First-principles data

- Heusler MnPd2Ge: DFT-r2SCAN minimum optical phonon frequency ω_min at the Γ point (imaginary modes negative) 102.4 1/cm